First-principles data

crystal & symmetry & theory & remark & result \\
\hline
U2Ru2Ga & P4/mbm & DFT-PBEsol & - & unit cell volume 181.7 Å³; number of atoms in the cell 10 \\
V5TaIr2 & P-4m2 & TM & doubtful: the cell isn't fully relaxed & unit-cell volume (8 atoms) 112.3 Å³; volume per atom 14.04 Å³ \\